Within r2SCAN+rVV10, Mn₂Nb₅ (R3̄m, rhombohedral) is found to have a density of states within about 0.2 eV of the Fermi level of 0.754 states/eV per atom.